DFT results

With r²SCAN+rVV10, we obtain for Mg10MnBi6Te2 in P3m1 a volumetric mass density of 5.55 g cm⁻³, an energy relative to competing phases of 36 meV per atom and a cohesive energy of the solid of 2.61 eV atom⁻¹.
Calculations on F5 In1 Mg1 in C2/c with r²SCAN yield a volumetric mass density of 4.26 g cm⁻³, an energy relative to competing phases of 20 meV per atom and a cohesive energy of the solid of 4.43 eV atom⁻¹.
With r²SCAN, we obtain for O1 Y4 in C2/c a volumetric mass density of 4.24 g cm⁻³, an energy relative to competing phases of 84 meV per atom, a cohesive energy of the solid of 5.07 eV atom⁻¹ and an electronic density of states at the Fermi level N(EF) of 0.84 per eV per atom.
With r²SCAN, we obtain for N5 Sc3 W1 in C2/c a volumetric mass density of 6.11 g cm⁻³ and a cohesive energy of the solid of 6.38 eV atom⁻¹.